First-principles data

## Mn6ZnAlC2 in P4/mmm
MACE-MPA-0 (machine-learned potential) results
volume of the conventional unit cell: 114.4 Å³
number of formula units Z: 1